{"compound": "LiLuOSe", "space_group": "P4/nmm", "method": "r2SCAN", "E(VB) − E(VB−1) [eV]": 0.00}
{"compound": "C6H6CdN4O4", "space_group": "P-1", "method": "r2SCAN+rVV10", "elastic stiffness C11 [GPa]": 24.0, "elastic stiffness C12 [GPa]": 6.7, "elastic stiffness C13 [GPa]": 14.4, "elastic stiffness C22 [GPa]": 34.7, "elastic stiffness C23 [GPa]": 16.8, "elastic stiffness C33 [GPa]": 68.5}